First-principles data

1. CaSO4 [P6222]: r2SCAN meta-GGA effective mass of conduction electrons within the a–b plane 0.67 m0, electron effective mass along the c axis 0.65 m0
2. Li3AgU2Te6 [C2/m]: r2SCAN+rVV10 conduction-band effective mass at 2° from the a axis 1.6 m0, electron mass parallel to the b-axis 3.7 m0, electron effective mass at 2° from the normal to the ab plane 9.9 m0